Computed values

orthorhombic Cd2Hg2SSe2Te (space group Amm2); HSE06 (remark: doubtful: the gap is so narrow that the bands may be inverted); hole conductivity effective mass (directional harmonic mean) 0.104 m_0
tetragonal ScIr2Ga (space group P4/mmm); r2SCAN; bulk modulus B_0 208 GPa
Zn4MnTe4Se (space group I-4); r²SCAN+rVV10; F_vib including zero-point energy at 50 K 24 meV atom⁻¹; F_vib including zero-point energy at 100 K 18 meV atom⁻¹; F_vib including zero-point energy at 200 K -7 meV atom⁻¹; F_vib including zero-point energy at 298 K -44 meV atom⁻¹; F_vib including zero-point energy at 600 K -199 meV atom⁻¹; F_vib including zero-point energy at 1000 K -464 meV atom⁻¹
orthorhombic VMo15 (space group Cmmm); r2SCAN; stiffness coefficient c11 484 GPa; stiffness coefficient c12 161 GPa; stiffness coefficient c13 161 GPa; stiffness coefficient c22 424 GPa; stiffness coefficient c23 221 GPa; stiffness coefficient c33 423 GPa
In2Cr3F8 (space group P-1); r²SCAN+U+rVV10; conduction-band effective mass at 5° to the b direction 0.77 m_0; electron effective mass at 8° from the normal to the bc plane 1.7 m_0; electron m* at 7° relative to the a–b plane normal 10 m_0
tetragonal Pd6PtCu (space group P4/mmm); r2SCAN; absorption cross section per unit volume of a small sphere in water from 400 to 700 nm 15 μm²/μm³; absorption cross section per unit volume of a small sphere in water from 700 to 1350 nm 2.8 μm²/μm³
orthorhombic ScHfNi2Al4 (space group Amm2); r2SCAN; stiffness coefficient c44 80.8 GPa; stiffness coefficient c55 90.0 GPa; stiffness coefficient c66 133 GPa
Zr0.375Hf0.625O2 (space group P21/c), random alloy; r2SCAN; formation enthalpy -3.78 eV atom⁻¹
monoclinic Sr2Al2SiO7 (space group P21), conduction electrons; HSE06 + SOC; maximum S²σ/τ at 300 K 2.7 ×10¹⁰ W/(m K² s); maximum S²σ/τ at 600 K 7.7 ×10¹⁰ W/(m K² s); maximum S²σ/τ at 900 K 14 ×10¹⁰ W/(m K² s)
cubic BaInO3 (space group Pm-3m); r2SCAN; bulk modulus B_0 118 GPa
rhombohedral Ni4Be3Si (space group R-3m); r2SCAN; formation enthalpy -0.48 eV atom⁻¹
tetragonal Hg3Cd3In (space group I4mm); r2SCAN; net spin moment 0.00 μ_B/atom